Computed values

cubic MgIrRhAl in F-43m by PET-OMat-S (machine-learned potential) => bulk modulus 171 GPa
rhombohedral BaCa2Mg2In2 in R-3m by DFT (r2SCAN) => bulk modulus 28 GPa
orthorhombic Hf2Si3S in Cmcm by DFT (r2SCAN) => bulk modulus 140 GPa
rhombohedral trihafnium tetranitride (Hf3N4) in R-3m by DFT (r2SCAN) => bulk modulus 225 GPa [expt.: Hf3N4 (cubic (c-Hf3N4), I-43d): bulk modulus 227 GPa]
tetragonal LaNiZnGe2 in P4/nmm by DFT (r2SCAN) => bulk modulus 100 GPa
tetragonal LaPd6Sb in P4/mmm by DFT (r2SCAN) => bulk modulus 136 GPa
tetragonal SrMgRuGa2 in P4/mmm by DFT (r2SCAN) => bulk modulus 71 GPa
monoclinic MgCoZn11 in C2/m by DFT (r2SCAN) => bulk modulus 91 GPa
LaRh2O6 in P-31m by DFT (r2SCAN) => bulk modulus 148 GPa
Cu2ZrIn in Fm-3m by DFT (r2SCAN) => bulk modulus 130 GPa
PbBi4Nb2O11Te in Pmc21 by DFT (r2SCAN) => bulk modulus 58 GPa
ZrTiGe2Te2 in P4mm by r²SCAN+rVV10 => bulk modulus 50 GPa
tetragonal Sr2Pd4InSi3 in P-4m2 by DFT (r2SCAN) => bulk modulus 99 GPa
trigonal NbVC in P3m1 by DFT (r2SCAN) => bulk modulus 228 GPa
Hg3Cd3Zn2S8 in R3m by r²SCAN+rVV10 => bulk modulus 67 GPa
MgYCu2 in Fm-3m by DFT (r2SCAN) => bulk modulus 75 GPa